Simulation summary

We ran HSE06 hybrid DFT on Sc2MnFeAu8 (space group I4/mmm) and found that its volume of the unit cell (Z = 2) is 424.2 Å³.